First-principles data

| compound | space group | method | result |
|---|---|---|---|
| Zn5P2Se2 | P-4m2 | r²SCAN+rVV10 | unit cell volume 178.5 Å³; number of atoms in the cell 9; volume per atom 19.83 Å³ |
| Si<sub>3</sub>C<sub>2</sub>Ge | P3m1 | DFT-PBE | unit cell volume 159.0 Å³; number of formula units Z 2; volume per atom 13.25 Å³ |